| compound | symmetry | functional | remark | result |
|---|---|---|---|---|
| Ca2Sn2As3 | C2/m | r²SCAN+rVV10 | - | unscreened intraband plasma energy 2.80 eV; smallest principal Drude plasma energy ħω_p 1.59 eV; lowest volume plasmon energy E_p 0.82 eV; threshold photon energy ħω_ib for interband absorption 0.42 eV; width of the transparent region above the plasmon frequency 0.00 eV; solar-weighted absorptance of an optically thick sample 61 % |
| NbPd2Cu | P4/mmm | PET-OMat-S (machine-learned potential) | doubtful: the cell is unstable against strain in DFT | polycrystalline shear modulus in the Voigt-Reuss-Hill approximation 17.24 GPa; modulus of elasticity (Hill average) 49.82 GPa; stiffness matrix element C11 167.7 GPa; stiffness matrix element C12 146.8 GPa; stiffness matrix element C13 134.7 GPa; stiffness matrix element C33 184.1 GPa |
| TaS4At | P-1 | r²SCAN+rVV10 | - | density of states at the Fermi level with spin-orbit coupling 0.04 per eV per atom |
| BaGaSb3 | Cc | r²SCAN+rVV10 | - | energy above the ground-state hull 114 meV atom⁻¹; cohesive energy per atom 3.24 eV/atom; density 5.60 g/cc; heat of formation with spin-orbit effects included -0.511 eV/atom |